Calculations on a europium-on-mercury substitution in BaHgSe2 (Pmc21, orthorhombic) (crystallographic site 2b, atomic coordinates (0.5, 0.14, 0.51)) with r2SCAN+rVV10 with HSE06 band edges yield a spectral width of the emission at room temperature (e⁻ capture, initial q = +1) of 0.23 eV.
Calculations on Cr on Zr's site in ZrO2 (Pca21) with r2SCAN with HSE06 band edges yield a spectral width of the emission at room temperature (e⁻ capture, initial q = 0) of 0.72 eV.
Calculations on interstitial nitrogen in 4H-carborundum with r2SCAN with HSE06 band edges yield a spectral width of the emission at room temperature (e⁻ capture, initial q = +1) of 0.53 eV.
Calculations on a zinc-on-indium substitution in tetragonal diindium trisulfide (8e Wyckoff site, (x, y, z) = (0, 0.25, 0.2)) with r2SCAN with HSE06 band edges yield a spectral width of the emission at room temperature (e⁻ capture, initial q = 0) of 0.48 eV.
Calculations on a calcium-on-cesium substitution in orthorhombic cesium sulphate (multiplicity 4, Wyckoff letter c, fractional position 0.33, 0.25, 0.91) with r2SCAN with HSE06 band edges (remark: further charges may be stable) yield an emission bandwidth at room temperature for hole capture by a center of charge 0 of 1.18 eV.
With r2SCAN with HSE06 band edges, we obtain for a carbon-on-aluminum antisite defect in rhombohedral tetraaluminium tricarbide (multiplicity 6, Wyckoff letter c, fractional position 0, 0, 0.13) an emission bandwidth at room temperature for hole capture by a center of charge 0 of 0.35 eV.
Calculations on a vacancy on the sulfur sublattice in ZnAlAsS (R3m, rhombohedral) with r2SCAN with HSE06 band edges (remark: further charges may be stable) yield a spectral width of the emission at room temperature (e⁻ capture, initial q = +2) of 0.45 eV.
With r2SCAN+rVV10 with HSE06 band edges, we obtain for a silicon-on-aluminum substitution in Cu2InAlTe4 (I-4, tetragonal) an emission bandwidth at room temperature for hole capture by a center of charge 0 of 0.24 eV.
With r2SCAN with HSE06 band edges, we obtain for a magnesium-on-gallium antisite defect in MgGaF5 (C2221, orthorhombic) (remark: further charges may be stable) a spectral width of the emission at room temperature (e⁻ capture, initial q = 0) of 0.84 eV.
With r2SCAN with HSE06 band edges, we obtain for interstitial O in Li2PdO2 (Immm) (remark: further charges may be stable) an emission bandwidth at room temperature for hole capture by a center of charge -1 of 0.43 eV.
With r2SCAN+rVV10 with HSE06 band edges, we obtain for a tellurium-on-zinc antisite defect in ZnBeTe2 (Pmn21, orthorhombic) an emission bandwidth at room temperature for hole capture by a center of charge -1 of 0.46 eV.
With r2SCAN with HSE06 band edges, we obtain for N on O's site in β-Al2TiO5 (Cmcm) (site 4c at 0 0.24 0.25) a spectral width of the emission at room temperature (e⁻ capture, initial q = 0) of 0.70 eV.